Task: estimate the r2SCAN meta-GGA result for Ta2NiRu (I4/mmm).
Answer: imaginary part of the interband dielectric function at 3 eV 17 and imaginary part of the interband dielectric function at 5 eV 11

Q: What does r²SCAN+U give for CuGdO2 (R-3m, #166)?
A: The density is 6.54 g/cm3 and the energy relative to the most stable decomposition products is 19 meV/atom.

Q: What does r2SCAN meta-GGA give for ZnPb3S2Se2 (R3m, #160)?
A: The CBM effective mass is 0.27 m₀.

Q: What does r2SCAN meta-GGA give for CoLuH6 (R-3m, #166)?
A: The lowest optical-branch frequency at the BZ center (negative for an imaginary mode) is 73.19 cm-1, the average electronic part of the relative permittivity is 7.337, the n_avg (long-wavelength limit, mean over directions) is 2.709 and the birefringence (n_e − n_o) is 0.136.